Computed values

strontium bismuth scandium oxide Sr2BiScO6 (P2_1/c, #14), O vacancy (VO), 4e Wyckoff site, (x, y, z) = (0.25, 0.71, 0.04) by HSE06 (remark: further charges may be stable) => trap level Et − Ev (2+/0) 1.96 eV, trap depth Ec − Et (2+/0) 1.75 eV
AgPS4Zn (Pna2_1, #33), antisite Zn on the S sublattice (ZnS), 4a position with (x, y, z) = (0.11, 0.75, 0.33) by HSE06 => trap level Et − Ev (2+/+) 1.18 eV, trap depth Ec − Et (2+/+) 2.22 eV, trap level Et − Ev (+/0) 1.28 eV, trap depth Ec − Et (+/0) 2.12 eV, trap level Et − Ev (0/2-) 2.12 eV, trap depth Ec − Et (0/2-) 1.27 eV
Ca(SCN)2 (C2/c), N vacancy by r2SCAN with HSE06 band edges => trap level Et − Ev (+/0) 2.05 eV, trap depth Ec − Et (+/0) 2.54 eV, trap level Et − Ev (0/2-) 3.14 eV, trap depth Ec − Et (0/2-) 1.46 eV, trap level Et − Ev (2-/3-) 4.13 eV, trap depth Ec − Et (2-/3-) 0.47 eV
cuspidine (Ca4F2O7Si2), F vacancy (VF), 4e Wyckoff site, (x, y, z) = (0.43, 0.51, 0.6) by HSE06 (remark: further charges may be stable) => trap level Et − Ev (+/0) 4.73 eV, trap depth Ec − Et (+/0) 1.72 eV, trap level Et − Ev (0/-) 5.90 eV, trap depth Ec − Et (0/-) 0.56 eV
Ba3Sb2S7 (C2/c), S vacancy, site 8f at 0.05 0.25 0.18 by r2SCAN+rVV10 with HSE06 band edges (remark: further charges may be stable) => trap level Et − Ev (0/2-) 1.41 eV, trap depth Ec − Et (0/2-) 1.38 eV
copper magnesium gallium selenide CuMg2GaSe4 (I-42m, #121), substitutional N on the Se site (NSe) by r2SCAN with HSE06 band edges (remark: further charges may be stable) => trap level Et − Ev (0/-) 0.68 eV, trap depth Ec − Et (0/-) 1.54 eV
Hf2N2O (P1, #1), antisite O on the N sublattice (ON), 1a position with (x, y, z) = (0.98, 0.2, 0.92) by HSE06 (remark: further charges may be stable) => trap level Et − Ev (+/0) 3.15 eV, trap depth Ec − Et (+/0) 0.01 eV
Ba2HfS2Se2 (I4/mmm, #139), substitutional Al on the Hf site (AlHf) by r2SCAN+rVV10 with HSE06 band edges (remark: further charges may be stable) => trap level Et − Ev (0/-) 0.41 eV, trap depth Ec − Et (0/-) 0.99 eV
BBrO3Pb2 (P321, #150), B vacancy (VB) by HSE06 (remark: further charges may be stable) => trap level Et − Ev (2+/+) 0.58 eV, trap depth Ec − Et (2+/+) 3.70 eV, trap level Et − Ev (+/-) 1.32 eV, trap depth Ec − Et (+/-) 2.97 eV, trap level Et − Ev (-/3-) 2.14 eV, trap depth Ec − Et (-/3-) 2.15 eV
BiBrCdS2 (C2/m, #12), substitutional Sn on the Bi site (SnBi) by r2SCAN with HSE06 band edges (remark: further charges may be stable) => trap level Et − Ev (+/-) 1.13 eV, trap depth Ec − Et (+/-) 1.45 eV
zinc tin oxide ZnSn2O5 (Cmcm, #63), substitutional Li on the Zn site (LiZn) by HSE06 => trap level Et − Ev (+/-) 0.92 eV, trap depth Ec − Et (+/-) 1.82 eV
3R-MoTe2 (R3m), N on Te's site, site 3a at 0 0 0.25 by r2SCAN+rVV10 with HSE06 band edges => trap level Et − Ev (0/-) 0.28 eV, trap depth Ec − Et (0/-) 0.97 eV